{"compound": "Ti2BC", "space_group": "Amm2", "method": "MS-PBEl", "volume of the conventional unit cell (8 atoms) [Å³]": 79.20}
{"compound": "rhombohedral Ir4Sb4Te3S", "space_group": "R3, no. 146", "method": "DFT (PBEsol)", "volume of the conventional unit cell (hexagonal axes) [Å³]": 758.4, "number of formula units Z": 3, "volume per atom [Å³]": 21.07}
{"compound": "zinc-blende CdSe", "space_group": "F-43m", "method": "HSE06 hybrid DFT", "volume of the conventional unit cell (Z = 4) [Å³]": 232.1}
{"compound": "trigonal Sb2Al2N3P", "space_group": "P3m1, no. 156", "method": "r2SCAN meta-GGA", "volume of the conventional unit cell (Z = 1) [Å³]": 123.7, "volume per atom [Å³]": 15.46}
{"compound": "Mg2HgZnS4", "space_group": "I-42m", "method": "HSE06 hybrid DFT", "volume of the conventional unit cell [Å³]": 362.7, "number of formula units Z": 2, "volume per atom [Å³]": 22.67}
{"compound": "hexagonal Laves phase CaMg2", "method": "vdW-DF2", "volume of the conventional unit cell [Å³]": 338.5, "number of atoms in the cell": 12}
{"compound": "Pd5ZnS", "space_group": "P4/mmm", "method": "r2SCAN meta-GGA", "volume of the conventional unit cell [Å³]": 104.3, "number of atoms in the cell": 7, "volume per atom [Å³]": 14.90}
{"compound": "SnSi6C4Ge3", "space_group": "R3m", "method": "AM05", "volume of the conventional unit cell (hexagonal axes) [Å³]": 612.9, "number of formula units Z": 3}
{"compound": "orthorhombic Ba2MgAs2", "space_group": "Ibam, no. 72", "method": "PET-OMAD-S (machine-learned potential)", "volume of the conventional unit cell [Å³]": 625.2, "number of formula units Z": 4}
{"compound": "LiMnF4", "space_group": "P21/c", "method": "DFT (PBEsol)", "volume of the conventional unit cell (Z = 2) [Å³]": 131.9}
{"compound": "ScTaGa2As2", "space_group": "F222", "method": "DFT (PBEsol)", "volume of the conventional unit cell (Z = 4) [Å³]": 399.2}
{"compound": "tetragonal Zr2VSb", "space_group": "P4/mmm, no. 123", "method": "DFT (PBEsol)", "volume of the conventional unit cell [Å³]": 77.66, "number of atoms in the cell": 4}
{"compound": "SnSi4C3Ge2", "space_group": "P3m1", "method": "GFN1-xTB (tight binding)", "volume of the conventional unit cell [Å³]": 160.4, "number of atoms in the cell": 10, "volume per atom [Å³]": 16.04}
{"compound": "orthorhombic FeAsTe", "space_group": "Pbca, no. 61", "method": "r2SCAN meta-GGA", "volume of the conventional unit cell (Z = 8) [Å³]": 426.7, "volume per atom [Å³]": 17.78}
{"compound": "triclinic Cu3(PO4)2", "space_group": "P-1, no. 2", "method": "r2SCAN meta-GGA", "volume of the conventional unit cell [Å³]": 142.5, "number of formula units Z": 1}
{"compound": "GaAl2BN4", "space_group": "I-4", "method": "PET-OMat-S (machine-learned potential)", "volume of the conventional unit cell (Z = 2) [Å³]": 153.3, "volume per atom [Å³]": 9.581}
{"compound": "tetragonal Li2Ni4In2C", "space_group": "P4/mmm, no. 123", "method": "r2SCAN meta-GGA", "volume of the conventional unit cell (Z = 1) [Å³]": 118.8}
{"compound": "TiNb2Mo3", "space_group": "Cmmm", "method": "DFT (PBEsol)", "volume of the conventional unit cell [Å³]": 191.9, "number of formula units Z": 2}
{"compound": "LaZnFeSnO6", "space_group": "Pc", "method": "r2SCAN+U", "volume of the conventional unit cell (20 atoms) [Å³]": 247.0, "volume per atom [Å³]": 12.35}
{"compound": "orthorhombic TaWB2", "space_group": "Amm2, no. 38", "method": "r2SCAN meta-GGA", "volume of the conventional unit cell (8 atoms) [Å³]": 86.08}
{"compound": "AlB2-type ScZn2", "method": "r2SCAN meta-GGA", "volume of the conventional unit cell [Å³]": 51.36, "number of formula units Z": 1}
{"compound": "cubic SrCaAl4O8", "space_group": "F-43m, no. 216", "method": "r2SCAN+D3(BJ)-ATM", "volume of the conventional unit cell (56 atoms) [Å³]": 622.0}
{"compound": "monoclinic Mg5ScS6", "space_group": "C2/m, no. 12", "method": "r2SCAN meta-GGA", "volume of the conventional unit cell (Z = 2) [Å³]": 428.9}
{"compound": "hexagonal La(CO3)F", "space_group": "P-62m, no. 189", "method": "PBE0", "volume of the conventional unit cell (18 atoms) [Å³]": 224.1}